First-principles data

Q: What does DFT-r2SCAN give for trigonal ordered Sn₁.₂₅Si₀.₇₅Pb in P3m1?
A: The cell volume per atom is 33.1 A^3/atom.

Q: What does DFT-r2SCAN give for hexagonal Al₃Pu in P6₃/mmc?
A: The cell volume per atom is 19.2 A^3/atom.